Computed values

hybrid DFT (HSE06) gives Sr3SiO5 (P4/ncc) a net moment of 0.00 μB/formula unit.

RPBE predicts that Pb2HfRuO6 (C2/m) (remark: another spin order may be lower) has a net moment of 2.00 μB/formula unit.

r2SCAN+rVV10 predicts that Cs3SbS2F4 (Cm) has a net moment of 0.00 μB/formula unit.

DFT (r2SCAN) gives InTaO (R-3m) a net moment of 0.00 μB/formula unit.

DFT (r2SCAN) predicts that La3Mn3Fe2O12 (P1) has a net moment of 12.0 μB/formula unit.

DFT (r2SCAN) predicts that Co5IrAl6 (Cmmm) has a net moment of 0.00 μB/formula unit.

DFT (r2SCAN) gives CoPd3Zr2Si4 (C222) (remark: another spin order may be lower) a net moment of 1.36 μB/formula unit.

DFT (r2SCAN) gives TiZnSn6 (Pbcm) a net moment of 0.00 μB/formula unit.